Simulation summary

When Pt3Te2 (R32, rhombohedral) is calculated with PBEsol+SOC, the median phonon energy weighted by contribution to the resistivity at 77 K is 9.5 meV. We ran r2SCAN meta-GGA on AuSrSi3 (I4mm, tetragonal) and found that its median phonon energy weighted by contribution to the resistivity at 77 K is 14 meV.